DFT results

Q: What does r2SCAN+rVV10 give for TiNbSe$_{4}$ [C2/m, no. 12]?
A: The mean Bader basin volume (Ti) is 9.6 Å³, the mean Bader basin volume (Nb) is 13.3 Å³ and the mean Bader basin volume (Se) is 27.3 Å³.

Q: What does r2SCAN+U give for MnHf(SO$_{4}$)$_{3}$ [R3c, no. 161]?
A: The mean Bader basin volume (Mn) is 10.0 Å³, the mean Bader basin volume (Hf) is 10.0 Å³, the mean Bader basin volume (S) is 3.5 Å³ and the mean Bader basin volume (O) is 16.5 Å³.

Task: estimate the r2SCAN+U result for CrV(PO$_{4}$)$_{2}$ [P1, no. 1].
Answer: mean Bader basin volume (Cr) 8.4 Å³, mean Bader basin volume (V) 7.8 Å³, mean Bader basin volume (P) 2.8 Å³ and mean Bader basin volume (O) 14.6 Å³

Q: What does r2SCAN+rVV10 give for WTeSe$_{3}$I [P-1, no. 2]?
A: The mean Bader basin volume (W) is 13.9 Å³, the mean Bader basin volume (Te) is 33.1 Å³, the mean Bader basin volume (Se) is 26.8 Å³ and the mean Bader basin volume (I) is 42.1 Å³.

Q: What does r2SCAN give for Y$_{5}$Rh$_{2}$Sn [I4/mcm, no. 140]?
A: The mean Bader basin volume (Y) is 18.9 Å³, the mean Bader basin volume (Rh) is 32.0 Å³ and the mean Bader basin volume (Sn) is 44.5 Å³.

Q: What does r2SCAN give for ordered Ni$_{3}$Sb$_{0.8}$As$_{0.2}$ [P4/mmm, no. 123]?
A: The mean Bader basin volume (Ni) is 11.1 Å³, the mean Bader basin volume (Sb) is 16.2 Å³ and the mean Bader basin volume (As) is 14.3 Å³.

Task: estimate the r2SCAN+rVV10 result for AgIn$_{3}$Te$_{4}$ [P-4m2, no. 115].
Answer: mean Bader basin volume (Ag) 25.2 Å³, mean Bader basin volume (In) 29.8 Å³ and mean Bader basin volume (Te) 45.4 Å³

Q: What does r2SCAN give for FrKF$_{4}$ [C2/c, no. 15]?
A: The mean Bader basin volume (Fr) is 39.9 Å³, the mean Bader basin volume (K) is 19.0 Å³ and the mean Bader basin volume (F) is 17.1 Å³.

Q: What does r2SCAN give for ordered Cu$_{3}$Ta$_{0.6}$Nb$_{0.4}$S$_{4}$ [P-42m, no. 111]?
A: The mean Bader basin volume (Cu) is 14.2 Å³, the mean Bader basin volume (Ta) is 12.9 Å³, the mean Bader basin volume (Nb) is 12.7 Å³ and the mean Bader basin volume (S) is 27.5 Å³.

Q: What does r2SCAN give for Y$_{2}$Ir$_{3}$Al$_{9}$ [Cmcm, no. 63]?
A: The mean Bader basin volume (Y) is 15.3 Å³, the mean Bader basin volume (Ir) is 38.7 Å³ and the mean Bader basin volume (Al) is 9.5 Å³.

Q: What does r2SCAN give for Zr$_{6}$CuSn$_{2}$ [P-62m, no. 189]?
A: The mean Bader basin volume (Zr) is 18.7 Å³, the mean Bader basin volume (Cu) is 22.5 Å³ and the mean Bader basin volume (Sn) is 30.7 Å³.

Q: What does r2SCAN+rVV10 give for C$_{15}$H$_{15}$FN$_{2}$OS [Cc, no. 9]?
A: The mean Bader basin volume (C) is 9.3 Å³, the mean Bader basin volume (H) is 5.9 Å³, the mean Bader basin volume (O) is 15.6 Å³, the mean Bader basin volume (N) is 15.0 Å³, the mean Bader basin volume (S) is 26.0 Å³ and the mean Bader basin volume (F) is 15.2 Å³.